Calculated properties

Within r²SCAN+U, Cd7CrCu16O32 (space group #82) is found to have a formation energy per atom of -0.87 eV per atom.
Within r²SCAN, Ge3Ir2Mg2 (space group #12) is found to have an intensity reflection coefficient at 450 nm of 42 %, an intensity reflection coefficient at 550 nm of 43 %, an intensity reflection coefficient at 633 nm of 47 % and an intensity reflection coefficient at 650 nm of 48 %.